{"compound": "In5 Si2", "space_group": "P-3m1", "method": "DFT (r2SCAN)", "volume of the unit cell (Z = 10) [Å³]": 1773}
{"compound": "Al3 In1 P4", "space_group": "P-43m", "method": "PET-OMat-S (machine-learned potential)", "volume of the unit cell [Å³]": 176.9, "number of formula units Z": 1}
{"compound": "C14 ScOs₂", "method": "DFT (r2SCAN)", "volume of the unit cell [Å³]": 198.1, "number of atoms in the cell": 12}
{"compound": "Au1 Cu1 Hf1", "space_group": "I4mm", "method": "DFT (r2SCAN)", "volume of the unit cell (Z = 2) [Å³]": 100.1, "volume per atom [Å³]": 16.68}
{"compound": "Fe1 Rb8 S16 Sb7", "space_group": "C2", "method": "r2SCAN+rVV10", "volume of the unit cell [Å³]": 2025, "number of formula units Z": 2}
{"compound": "C11H10O2", "space_group": "P21", "method": "r2SCAN+rVV10", "volume of the unit cell [Å³]": 405.3, "number of formula units Z": 2, "volume per atom [Å³]": 8.810}
{"compound": "As1 In4 N1 P2", "space_group": "Cm", "method": "DFT-PBEsol", "volume of the unit cell (16 atoms) [Å³]": 370.1}
{"compound": "Ge1 Hf1 O8 Si2", "space_group": "P222₁", "method": "DFT-PBE", "volume of the unit cell [Å³]": 257.0, "number of atoms in the cell": 24, "volume per atom [Å³]": 10.71}
{"compound": "Cu1 Ga1 Y2", "space_group": "Fm-3m", "method": "DFT (LDA)", "volume of the unit cell [Å³]": 327.9, "number of formula units Z": 4, "volume per atom [Å³]": 20.49}
{"compound": "Ca3Al2Si3O12", "space_group": "Ia-3d", "method": "MS2", "volume of the unit cell [Å³]": 1658, "number of formula units Z": 8}
{"compound": "wurtzite gallium nitride", "method": "PW91", "volume of the unit cell [Å³]": 47.48, "number of formula units Z": 2, "volume per atom [Å³]": 11.87}
{"compound": "Cl6 Hg1 In1 K1", "space_group": "P-31c", "method": "r2SCAN+rVV10", "volume of the unit cell [Å³]": 518.9, "number of atoms in the cell": 18, "volume per atom [Å³]": 28.83}